Calculated properties

LiIn2NbO6 [R3] was studied in r2SCAN, where its unit cell volume (hexagonal axes, 30 atoms) equals 363.9 Å³ and its volume per atom equals 12.13 Å³.
Within vdW-DF3-opt2, P [Pa-3] is found to have a unit cell volume of 251.2 Å³, a number of atoms in the cell of 8 and a volume per atom of 31.40 Å³.
Zr2P2O [C2/m] was studied in HSE06, where its unit cell volume equals 374.5 Å³ and its number of formula units Z equals 4.
PbSi5N8 [R-3m] was studied in r2SCAN, where its unit cell volume (hexagonal axes, Z = 3) equals 394.0 Å³.
Mn8Co [I4/mmm] was studied in MEAM (force field) (remark: not the ground state), where its unit cell volume equals 220.4 Å³, its number of formula units Z equals 2 and its volume per atom equals 12.25 Å³.
Within PBE, Sc2MnCo3 [R-3m] is found to have a unit cell volume (hexagonal axes, 18 atoms) of 248.0 Å³.
Within r2SCAN, Pb5Zr2Ti3O15 [Pmm2] is found to have a unit cell volume of 342.8 Å³ and a number of atoms in the cell of 25.
Within PET-OMAD-S+D3(BJ) (machine-learned potential), Sb2S2Te [C2/m] is found to have a unit cell volume (Z = 2) of 246.4 Å³.